{"formula": "B2 AlRu", "sg": "Pm-3m", "case": "-1.5% [111] uniaxial strain", "xc": "CHGNet 0.3.0 (machine-learned potential)", "energy difference ΔE with respect to the unstrained lattice [meV atom⁻¹]": 1.168, "longitudinal stress in uniaxial tension (+) or compression (−) [GPa]": -1.980}
{"formula": "C9H14CuF3O3S", "sg": "P-1", "xc": "r2SCAN+rVV10", "S NQCC (absolute value) [MHz]": 3.46, "highest pure quadrupole resonance frequency of sulfur [MHz]": 1.81}
{"formula": "Pd9Ni2Nb", "sg": "P-3m1", "case": "double counting: fixed, bands: r2scan, kelvin: 600", "xc": "r2SCAN+DMFT at 600 K with a fixed double counting", "spectral weight on magnetic ions normalised to the total at the poorer edge of the DMFT energy gap, assigned 0 if there is no gap or a broad band sets it [%]": 0.00}
{"formula": "CsLiZnF6", "sg": "P312", "case": "+1.5% shear strain between [11-20] and [1-100]", "xc": "r2SCAN", "min. optical phonon freq. at Γ (imag. as negative) [1/cm]": 56.86}